Computed values

r2SCAN gives CsTl2CdF5 (Immm, orthorhombic) a zz component of the Cd electric-field-gradient tensor in its principal axis system of -1.64 ×10²¹ V/m² and an EFG asymmetry (Cd) of 0.46. r2SCAN+rVV10 predicts that BaHg3Sb (I4mm, tetragonal) has a zz component of the Ba electric-field-gradient tensor in its principal axis system of 3.78 ×10²¹ V/m², an EFG asymmetry (Ba) of 0.00, a magnitude of e²qQ/h at the Ba site of 21.6 MHz, a max. NQR freq. (Ba) of 10.8 MHz, a zz component of the Sb electric-field-gradient tensor in its principal axis system of 17.5 ×10²¹ V/m² and an EFG asymmetry (Sb) of 0.00.